Simulation summary

compound; space group; functional; remark; magnetic moment [μB/formula unit]
Ca2CrVO6; Ima2; r2SCAN+U; -; 0.00
AgNbF6; Fm-3m, No. 225; r²SCAN; -; 0.00
MnCoGe; P-62m, No. 189; PBEsol; -; 3.82
HfVCoSi2; I-4m2, No. 119; HSE06; another spin order may be lower; 4.26
C14 Nb2Co3Si; -; PBE; -; 0.00
Rb2KMn2O4; Cmcm, No. 63; PBE+U; another spin order may be lower; 7.00
CuIn2S3I; Cm, No. 8; HSE06; -; 0.00
NdCr2Fe2Al8; Fmmm; r²SCAN; 4f moments left out; 4.12
Cs2NaCrP2; Ibam, No. 72; r2SCAN+rVV10; the magnetic order is undecided; 3.0
K8NbMo7O24; Pm-3m; r²SCAN; -; 0.00
CdZnSn2O6; Ibca, No. 73; r²SCAN; -; 0.00
Y2FeCo2; Cmce, No. 64; r²SCAN; -; 0.00
BaIrBi; P2_13, No. 198; r²SCAN; -; 0.00
LiMgPdSn-type TiFeCoAl; -; r2SCAN+rVV10; -; 0.00
Y2O2(O2); C2/m, No. 12; r2SCANh; -; 0.00
Ce5Mn2B6; R-3m, No. 166; r²SCAN; -; 0.00